1. Nb4Ga4BiSb3 [I4mm, tetragonal]: DFT (PBEsol) cell volume 458.7 Å³, number of atoms in the cell 24
2. CaCoZnGa2 [P4/mmm]: DFT (r2SCAN) cell volume 94.05 Å³, number of atoms in the cell 5, volume per atom 18.81 Å³